Simulation summary

compound; symmetry; method; remark; result
Ag2PtCu4Al3; P3m1; r2SCAN; -; volume of the conventional unit cell (Z = 1) 157.7 Å³
Ba₂Rh₂Zn; No. 166; r²SCAN+rVV10; -; volume of the conventional unit cell (hexagonal axes, Z = 3) 486.1 Å³
BaPbSn₂O₆; No. 44; HSE06; -; volume of the conventional unit cell (Z = 2) 277.4 Å³
Zn₁₆TcSi₁₅O₄₈; No. 1; PBE0; -; "volume of the conventional unit cell 1118 Å³; number of formula units Z 1"
RbInO2; P63/mmc; r²SCAN+rVV10; -; "volume of the conventional unit cell 122.4 Å³; number of atoms in the cell 8"
Ag2MoO4; Fd-3m; MS2; -; "volume of the conventional unit cell 800.2 Å³; number of formula units Z 8; volume per atom 14.29 Å³"
Ag₅Cu₃; No. 160; PET-OMat-S (machine-learned potential); -; "volume of the conventional unit cell (hexagonal axes) 376.9 Å³; number of atoms in the cell 24"
zinc blende InN; -; r2SCAN; -; volume of the conventional unit cell (Z = 4) 124.9 Å³
HgZnSSe; No. 156; CHGNet 0.3.0 (machine-learned potential); -; "volume of the conventional unit cell 300.5 Å³; number of formula units Z 3"
TaNb5N6; P-6; PBEsol; -; "volume of the conventional unit cell 134.8 Å³; number of atoms in the cell 12"
Ba2CdHgTe4; Pmn21; MACE-MPA-0 (machine-learned potential); -; "volume of the conventional unit cell 632.9 Å³; number of formula units Z 2"
wurtzite CdO; P63mc; PBEsol; -; "volume of the conventional unit cell (Z = 2) 65.18 Å³; volume per atom 16.29 Å³"
W4Pt3; I4mm; EAM (force field); doubtful: it relaxed to a cell whose proportions differ from the given one's by over 8%; volume of the conventional unit cell (14 atoms) 231.1 Å³
CrTiHfN₃; No. 44; PBE; -; volume of the conventional unit cell (12 atoms) 122.1 Å³
Ba₂ZnWO₆; No. 225; PET-OMat-S (machine-learned potential); -; volume of the conventional unit cell (Z = 4) 562.6 Å³
Li₂BaSrB₆S₁₂; No. 1; PET-OMAD-S (machine-learned potential); -; "volume of the conventional unit cell 464.2 Å³; number of formula units Z 1"